First-principles data

With HSE06 with spin–orbit coupling, we obtain for cobalt sulfarsenide (P2_13) a undoped Seebeck coefficient with scattering by density of states (900 K) of 851 μV/K.
Calculations on GaInCu2Se4 (I-4) with r²SCAN with spin–orbit coupling (remark: The undoped crystal's own electrons and holes change the coefficient by 10 μV/K or more up to 10¹⁹ per cm³ at 600 K and up to 10²⁰ at 900 K, and the second set's often at heavier doping and lower temperature too. Those values, of which some even have their sign reversed, hang on the gap, and on giving electrons and holes the same relaxation time. r2SCAN usually makes a gap too narrow. HSE06 gives these bands a gap of 1.03 eV) yield a undoped Seebeck coefficient with scattering by density of states (300 K) of -405 μV/K, a undoped Seebeck coefficient with scattering by density of states (600 K) of -178 μV/K and a undoped Seebeck coefficient with scattering by density of states (900 K) of -113 μV/K.
Calculations on CrCa3N4 (Pnma) with r²SCAN with spin–orbit coupling yield a undoped Seebeck coefficient with scattering by density of states (900 K) of -167 μV/K.
Calculations on In2Te2S (Imm2) with r²SCAN with spin–orbit coupling yield a undoped Seebeck coefficient with scattering by density of states (900 K) of -711 μV/K.
With HSE06 with spin–orbit coupling, we obtain for RhAsS4 (C2/m) a undoped Seebeck coefficient with scattering by density of states (900 K) of -326 μV/K.
Calculations on Zn2YbSb2 (P-3m1) with r²SCAN with spin–orbit coupling (remark: The undoped crystal's own electrons and holes change the coefficient by 10 μV/K or more up to 10²¹ per cm³ at 300 K, up to 10²¹ at 600 K and up to 10²¹ at 900 K, and the second set's often at heavier doping and lower temperature too. Those values, of which some even have their sign reversed, hang on the overlap, and on giving electrons and holes the same relaxation time. r2SCAN can close a real gap) yield a undoped Seebeck coefficient with scattering by density of states (300 K) of -99 μV/K, a undoped Seebeck coefficient with scattering by density of states (600 K) of -77 μV/K and a undoped Seebeck coefficient with scattering by density of states (900 K) of -60 μV/K.
With r²SCAN with spin–orbit coupling, we obtain for HgMg2Te3 (Cc) a undoped Seebeck coefficient with scattering by density of states (900 K) of -825 μV/K.
Calculations on PdLa2S3 (C2/c) with HSE06 with spin–orbit coupling yield a undoped Seebeck coefficient with scattering by density of states (900 K) of -900 μV/K.
With r²SCAN with spin–orbit coupling, we obtain for Ru2Ge3 (P-4c2) (remark: The undoped crystal's own electrons and holes change the coefficient by 10 μV/K or more up to 10¹⁸ per cm³ at 600 K and up to 10¹⁹ at 900 K, and the second set's often at heavier doping and lower temperature too. Those values hang on the gap, and on giving electrons and holes the same relaxation time. HSE06 gives these bands a gap of 0.78 eV) a undoped Seebeck coefficient with scattering by density of states (300 K) of 770 μV/K, a undoped Seebeck coefficient with scattering by density of states (600 K) of 385 μV/K and a undoped Seebeck coefficient with scattering by density of states (900 K) of 258 μV/K.
With r²SCAN with spin–orbit coupling, we obtain for AsP3 (Cm) (remark: The undoped crystal's own electrons and holes change the coefficient by 10 μV/K or more up to 10¹⁹ per cm³ at 300 K, up to 10²⁰ at 600 K and up to 10²⁰ at 900 K, and the second set's often at heavier doping and lower temperature too. Those values, of which some even have their sign reversed, hang on the gap, and on giving electrons and holes the same relaxation time. r2SCAN usually makes a gap too narrow. HSE06 gives these bands a gap of 0.55 eV) a undoped Seebeck coefficient with scattering by density of states (300 K) of -173 μV/K, a undoped Seebeck coefficient with scattering by density of states (600 K) of -63 μV/K and a undoped Seebeck coefficient with scattering by density of states (900 K) of -28 μV/K.
With r²SCAN with spin–orbit coupling, we obtain for CuAg2PTe4 (I-4) (remark: The undoped crystal's own electrons and holes change the coefficient by 10 μV/K or more up to 10¹⁹ per cm³ at 300 K, up to 10²⁰ at 600 K and up to 10²⁰ at 900 K, and the second set's often at heavier doping and lower temperature too. Those values hang on the overlap, and on giving electrons and holes the same relaxation time. r2SCAN can close a real gap. HSE06 gives these bands a gap of 0.37 eV) a undoped Seebeck coefficient with scattering by density of states (300 K) of 10 μV/K, a undoped Seebeck coefficient with scattering by density of states (600 K) of 16 μV/K and a undoped Seebeck coefficient with scattering by density of states (900 K) of 23 μV/K.
Calculations on Si2Te (Cmcm) with r²SCAN with spin–orbit coupling (remark: The undoped crystal's own electrons and holes change the coefficient by 10 μV/K or more up to 10²⁰ per cm³ at 300 K, up to 10²⁰ at 600 K and up to 10²⁰ at 900 K, and the second set's often at heavier doping and lower temperature too. Those values, of which some even have their sign reversed, hang on the overlap, and on giving electrons and holes the same relaxation time. r2SCAN can close a real gap. HSE06 gives these bands a gap of 0.05 eV) yield a undoped Seebeck coefficient with scattering by density of states (300 K) of 0 μV/K, a undoped Seebeck coefficient with scattering by density of states (600 K) of 16 μV/K and a undoped Seebeck coefficient with scattering by density of states (900 K) of 20 μV/K.
Calculations on PtAgF5 (C2/c) with HSE06 with spin–orbit coupling yield a undoped Seebeck coefficient with scattering by density of states (900 K) of -1121 μV/K.
Calculations on Ca3GeO (Pnma) with r²SCAN with spin–orbit coupling (remark: The undoped crystal's own electrons and holes change the coefficient by 10 μV/K or more up to 10¹⁸ per cm³ at 600 K and up to 10¹⁹ at 900 K, and the second set's often at heavier doping and lower temperature too. Those values hang on the gap, and on giving electrons and holes the same relaxation time. r2SCAN usually makes a gap too narrow. HSE06 gives these bands a gap of 0.65 eV) yield a undoped Seebeck coefficient with scattering by density of states (900 K) of 35 μV/K.
Calculations on YSeS (Immm) with r²SCAN with spin–orbit coupling (remark: The undoped crystal's own electrons and holes change the coefficient by 10 μV/K or more up to 10¹⁸ per cm³ at 600 K and up to 10²⁰ at 900 K, and the second set's often at heavier doping and lower temperature too. Those values, of which some even have their sign reversed, hang on the gap, and on giving electrons and holes the same relaxation time. r2SCAN usually makes a gap too narrow. HSE06 gives these bands a gap of 1.24 eV) yield a undoped Seebeck coefficient with scattering by density of states (600 K) of -519 μV/K and a undoped Seebeck coefficient with scattering by density of states (900 K) of -431 μV/K.
Calculations on Al2SbAs (I-42d) with HSE06 with spin–orbit coupling yield a undoped Seebeck coefficient with scattering by density of states (900 K) of -245 μV/K.